Q: What does DFT-r2SCAN give for SrVN2 (P2_1/c, monoclinic)?
A: The conventional cell volume is 239.2 Å³ and the number of formula units Z is 4.

Q: What does DFT-r2SCAN give for KTlHgF6 (P-6, hexagonal)?
A: The conventional cell volume is 119.8 Å³ and the number of formula units Z is 1.

Q: What does DFT-r2SCAN give for Nb2Ru (Fmmm, orthorhombic)?
A: The conventional cell volume (Z = 4) is 198.5 Å³ and the volume per atom is 16.54 Å³.

Q: What does Stillinger-Weber (force field) give for Cd3HgSTe3 (Pmm2, orthorhombic)?
A: The conventional cell volume (8 atoms) is 251.1 Å³ and the volume per atom is 31.38 Å³.

Task: estimate the rev-vdW-DF2 result for SnCl3 (P-31m, trigonal).
Answer: conventional cell volume (8 atoms) 217.9 Å³

Q: What does DFT-r2SCAN give for YCoSn (P-62m)?
A: The conventional cell volume is 181.7 Å³ and the number of formula units Z is 3.

Q: What does PBE+U give for Cs3Cu2FeF9 (P4/mmm, tetragonal)?
A: The conventional cell volume is 259.6 Å³ and the number of atoms in the cell is 15.

Q: What does DFT-r2SCAN give for AgInS2O8 (C2/m, monoclinic)?
A: The conventional cell volume (24 atoms) is 323.7 Å³.

Task: estimate the r²SCAN+U result for YbU(BO3)2 (R-3, rhombohedral).
Answer: conventional cell volume (hexagonal axes) 375.6 Å³ and number of formula units Z 3

Task: estimate the DFT-PBEsol result for LuBiAl2O6 (P4/mmm, tetragonal).
Answer: conventional cell volume 101.8 Å³ and number of formula units Z 1

Q: What does r²SCAN+U give for Pu2Br2F3 (C2/m, monoclinic)?
A: The conventional cell volume (14 atoms) is 281.8 Å³.

Task: estimate the r²SCAN+rVV10 result for AgTaMoS4 (P2/m, monoclinic).
Answer: conventional cell volume 257.5 Å³, number of atoms in the cell 14 and volume per atom 18.39 Å³